Simulation summary

r2SCAN+rVV10 predicts that 1T-PdTe₂ has a unit-cell volume (3 atoms) of 73.38 Å³ and a volume per atom of 24.46 Å³.